DFT results

Within r²SCAN, HfPt4Zn2Ga in P4/mmm, No. 123 is found to have a D(EF) of 0.25 per eV per atom.